Simulation summary

1. LaOs4Sb12 (space group Im-3): r2SCAN+D4 total spin moment 0.00 μB/formula unit
2. Sc4WRu5 (space group P4/m): r2SCAN total spin moment 0.00 μB/formula unit
3. Y3Ni4Si4 (space group Immm): r2SCAN total spin moment 0.00 μB/formula unit
4. Sr3RuO6 (space group P1): r2SCAN total spin moment 0.67 μB/formula unit
5. RbC2O2 (space group C2/m): r2SCAN total spin moment 0.00 μB/formula unit
6. TaCoGe (space group Pnma): r2SCAN total spin moment 0.00 μB/formula unit
7. CuHg2AlTe4 (space group Pmn21): r2SCAN+rVV10 total spin moment 0.00 μB/formula unit
8. Mn2OCl2 (space group P-3m1): r2SCAN total spin moment 0.00 μB/formula unit